Zr$_{2}$ON$_{2}$ (P1, no. 1) was studied in DFT (r2SCAN), where its hole effective mass m$_{h}$* at 22° from the b* axis equals 3.4 m₀, its hole effective mass m$_{h}$* at 8° from [100] equals 4.4 m₀ and its hole eff. mass (11° from [01−1]) equals 4.6 m₀.
Within r2SCAN+rVV10, GaAlNa$_{2}$S$_{4}$ (I-4, no. 82) is found to have a m$_{h}$* (harmonic average over directions) of 0.728 m₀.
Within PET-OMat-S (machine-learned potential), PdNiFe$_{2}$ (Cmmm, no. 65) is found to have an isotropic shear modulus μ (Hill approximation) of 83.35 GPa, a VRH Young's modulus of 213.1 GPa, a ν (Hill average) of 0.279, a polycrystalline longitudinal sound velocity of 5.453 km s⁻¹, a transverse wave speed c$_{T}$ in a polycrystalline solid of 3.022 km s⁻¹ and a θ$_{D}$ from the mean sound velocity of 430.8 K.
Within r2SCAN with HSE06 band edges, Zn vacancy in BeZnSi2P4 (I-4) (in the growth that favours it most) (remark: further charges may be stable) is found to have a defect formation energy E^f for a mid-gap Fermi level of 2.16 eV.
CoCu$_{2}$F$_{9}$ (C2/m, no. 12) was studied in r2SCAN+U, where its first-neighbor distance r(Cu–F) equals 1.86 angstrom and its first-neighbor distance r(Co–F) equals 1.87 angstrom.
Al$_{7}$Ca (Fm-3m, no. 225) was studied in DFT (r2SCAN), where its imaginary part of the interband dielectric function at 0.5 eV equals 149, its imaginary part of the interband dielectric function at 0.75 eV equals 58, its imaginary part of the interband dielectric function at 1 eV equals 47, its imaginary part of the interband dielectric function at 1.25 eV equals 63, its imaginary part of the interband dielectric function at 1.5 eV equals 53 and its imaginary part of the interband dielectric function at 2 eV equals 31.
Within r2SCAN+U, RhFeMgO$_{4}$ (P4$_{1}$22, no. 91) is found to have a m$_{e}$* of 46.00 m₀.
Within DFT (r2SCAN), In$_{3}$Au$_{3}$Sr (Pmmn, no. 59) is found to have a formation energy of -0.56 eV atom⁻¹.
Within r2SCAN+rVV10, SrCaZnSbAs (Cmc21) is found to have a stiffness matrix element C$_{11}$ of 96.5 GPa, a stiffness matrix element C$_{12}$ of 29.6 GPa, a stiffness matrix element C$_{13}$ of 32.8 GPa, a stiffness matrix element C$_{22}$ of 72.0 GPa, a stiffness matrix element C$_{23}$ of 25.6 GPa and a stiffness matrix element C$_{33}$ of 76.0 GPa.
Within hybrid DFT (HSE06), Ti2TaW6 (C2/m) is found to have a formation energy of -0.04 eV atom⁻¹.
Within r2SCAN shifted to the HSE06 gap, Cu$_{4}$P$_{3}$Se$_{4}$ (P-1, no. 2) is found to have a static refractive index n(0) of 3.03, an optical dielectric constant of 9.18, an optical constant n at 589 nm of 3.67, a long-wavelength birefringence of 0.326, a birefringence (λ = 589 nm) of 0.460 and an energy at which direct absorption first reaches 1 per micrometre of 1.98 eV.
Within r2SCAN with HSE06 band edges, a missing oxygen atom (VO) in TiZrCa$_{2}$Si$_{2}$O$_{10}$ (P-1, no. 2) (2i position, fractional coordinates 0.27, 0.39, 0.11) (remark: further charges may be stable) is found to have a PL FWHM (300 K, hole capture, initial charge +1) of 0.75 eV.
Within DFT (r2SCAN), NbMoC (Fdd2) is found to have a Drude plasma energy ħΩ_p of 4.06 eV, a Fermi-surface rms average of v$_{F}$ of 4.28 ×10⁵ m/s, a ρλ of 13.6 ×10⁻¹⁶ Ω m², a min. plasma freq. of 3.42 eV, a largest principal plasma frequency of 4.52 eV and a product of bulk resistivity and mean free path (ρ$_{0λ}$) along the optimal axis of 11.2 ×10⁻¹⁶ Ω m².
Within hybrid DFT (HSE06), SnLiF$_{5}$ (C2/c, no. 15) is found to have a calculated min. direct gap of 7.26 eV, a calculated E$_{g}$ (with SOC) of 7.26 eV and a calculated lowest direct energy gap with spin–orbit effects of 7.26 eV.
Within r2SCAN+rVV10, CaLa2Bi2 (P4/mbm) is found to have a DOS at the Fermi level (SOC included) of 0.29 per eV per atom.
Within DFT (r2SCAN), ZnPtNiTa (F-43m, no. 216) is found to have a Drude plasma energy ħΩ_p of 4.19 eV, a Fermi-surface rms average of v$_{F}$ of 3.61 ×10⁵ m/s and a ρλ of 10.6 ×10⁻¹⁶ Ω m².